Computed values

Crystal & Theory & Remark & Electron barrier [eV] & Hole barrier [eV] \\
\hline
Al(111) [Fm$\bar{3}$m] on top of BAs(110) [F$\bar{4}$3m] & r2SCAN+rVV10 with HSE06 band edges & this method failed a lab check: a barrier's change between two metals on one substrate & 1.32 & 0.433 \\
Pd$_2$Si on top of AlP(110) & r2SCAN with HSE06 band edges & this method failed a lab check: a barrier's change between two contacts on one III–V crystal; this method failed a lab check: a barrier's change between two nitrides or other such compounds on Si or Ge & 0.89 & 1.36 \\